DFT results

Calculations on CeCuGa3 (space group No. 107) with DFT-r2SCAN yield a resistivity–mean free path product along the worst axis of 25.4 ×10⁻¹⁶ Ω m². Calculations on Fe2Pd8Sn (space group No. 12) with DFT-r2SCAN yield a resistivity–mean free path product along the worst axis of 17.5 ×10⁻¹⁶ Ω m² and a spin polarization P of the electric current of 49 %. With DFT-r2SCAN, we obtain for Fe3RhAs8 (space group P2/m) a resistivity–mean free path product along the worst axis of 180 ×10⁻¹⁶ Ω m² and a spin polarization P of the electric current of 11 %. With DFT-r2SCAN, we obtain for Gd2YMg3AuGa2 (space group No. 38) a resistivity–mean free path product along the worst axis of 93.7 ×10⁻¹⁶ Ω m². Calculations on LaSc2Cu (space group No. 123) with DFT-r2SCAN yield a resistivity–mean free path product along the worst axis of 20.3 ×10⁻¹⁶ Ω m². Calculations on Sc4Pd5Pt (space group No. 12) with DFT-r2SCAN yield a resistivity–mean free path product along the worst axis of 20.1 ×10⁻¹⁶ Ω m². With DFT-r2SCAN, we obtain for Hf10Ga3Sb3 (space group P-62m) a resistivity–mean free path product along the worst axis of 34.6 ×10⁻¹⁶ Ω m². With DFT-r2SCAN, we obtain for Ta6Mo5Cr (space group No. 71) a resistivity–mean free path product along the worst axis of 14.2 ×10⁻¹⁶ Ω m². Calculations on Hf4GaSnC2 (space group No. 187) with DFT-r2SCAN yield a resistivity–mean free path product along the worst axis of 28.3 ×10⁻¹⁶ Ω m². With r2SCAN+rVV10, we obtain for Ba2InO (space group No. 63) a resistivity–mean free path product along the worst axis of 236 ×10⁻¹⁶ Ω m². Calculations on AuSbTeO6 (space group No. 163) with DFT-r2SCAN yield a resistivity–mean free path product along the worst axis of 136 ×10⁻¹⁶ Ω m². With DFT-r2SCAN, we obtain for Ti6Co7 (space group No. 166) a resistivity–mean free path product along the worst axis of 34.8 ×10⁻¹⁶ Ω m² and a spin polarization P of the electric current of 31 %. With DFT-r2SCAN, we obtain for Ag2AuAl (space group No. 129) a resistivity–mean free path product along the worst axis of 12.7 ×10⁻¹⁶ Ω m². Calculations on Zr3Mn2Fe (space group No. 123) with DFT-r2SCAN yield a resistivity–mean free path product along the worst axis of 14.8 ×10⁻¹⁶ Ω m² and a spin polarization P of the electric current of 13 %. With r2SCAN+rVV10, we obtain for InGa2Se4 (space group No. 111) a resistivity–mean free path product along the worst axis of 27.0 ×10⁻¹⁶ Ω m². Calculations on TaPt8Ga2 (space group C2/m) with DFT-r2SCAN yield a resistivity–mean free path product along the worst axis of 20.7 ×10⁻¹⁶ Ω m². With DFT-r2SCAN, we obtain for SrCu3S3 (space group No. 148) a resistivity–mean free path product along the worst axis of 83.3 ×10⁻¹⁶ Ω m². Calculations on Ni3RuGa4 (space group P4/mmm) with DFT-r2SCAN yield a resistivity–mean free path product along the worst axis of 29.9 ×10⁻¹⁶ Ω m². Calculations on RuRh2Pt (space group No. 123) with DFT-r2SCAN yield a resistivity–mean free path product along the worst axis of 7.10 ×10⁻¹⁶ Ω m². Calculations on Pd6In5Ga (space group No. 65) with DFT-r2SCAN yield a resistivity–mean free path product along the worst axis of 14.7 ×10⁻¹⁶ Ω m². With DFT-r2SCAN, we obtain for TiAu9 (space group No. 12) a resistivity–mean free path product along the worst axis of 21.6 ×10⁻¹⁶ Ω m². With DFT-r2SCAN, we obtain for YZn5 (space group P6/mmm) a resistivity–mean free path product along the worst axis of 14.9 ×10⁻¹⁶ Ω m². With DFT-r2SCAN, we obtain for Rh4Zn3In (space group No. 166) a resistivity–mean free path product along the worst axis of 11.4 ×10⁻¹⁶ Ω m². With DFT-r2SCAN, we obtain for Th4Si3S (space group I4/mmm) a resistivity–mean free path product along the worst axis of 31.2 ×10⁻¹⁶ Ω m².